Calculated properties

Task: estimate the HSE12s result for TiNi2Al5 (Cm).
Answer: conventional cell volume 223.0 Å³ and number of formula units Z 2

Q: What does MACE-MPA-0 (machine-learned potential) give for PbTe (P6₃/mmc, hexagonal)?
A: The cell volume V (Z = 2) is 178.0 Å³.

Task: estimate the r²SCAN+rVV10 result for Zn₂Ni₃O₆ (C2/m, monoclinic).
Answer: volume of the conventional unit cell 212.1 Å³, number of formula units Z 2 and volume per atom 9.640 Å³

Task: estimate the r²SCAN+U result for Y₅V₂O₁₂ (P1̄, triclinic).
Answer: conventional cell volume (19 atoms) 241.9 Å³

Task: estimate the DFT-r2SCAN result for δ-TiCu (P4/mmm, tetragonal).
Answer: cell volume V (Z = 1) 28.04 Å³ and volume per atom 14.02 Å³

Task: estimate the DFT-r2SCAN result for Ti2Se3 (R-3c).
Answer: volume of the conventional unit cell (hexagonal axes, Z = 6) 628.5 Å³ and volume per atom 20.95 Å³

Task: estimate the DFT-r2SCAN result for Y₅Si₃N₉ (Cmce, orthorhombic).
Answer: cell volume V (136 atoms) 1718 Å³ and volume per atom 12.63 Å³

Q: What does DFT-r2SCAN give for BaBS₃ (P1, triclinic)?
A: The cell volume V is 257.7 Å³ and the number of formula units Z is 2.

Task: estimate the DFT-PBE result for ZrTiNbN₃ (Imm2, orthorhombic).
Answer: unit cell volume (Z = 2) 130.5 Å³

Q: What does PET-MAD-S 1.6 (machine-learned potential) give for TiSi2O6 (C2/c)?
A: The unit cell volume is 420.2 Å³ and the number of formula units Z is 4.

Q: What does EAM (force field) give for Co₂Cu₃ (C2/m, monoclinic)?
A: The unit cell volume (10 atoms) is 115.6 Å³ and the volume per atom is 11.56 Å³.

Task: estimate the DFT-PBE result for LiGeSi (R3m, rhombohedral).
Answer: unit cell volume (hexagonal axes) 172.9 Å³ and number of atoms in the cell 9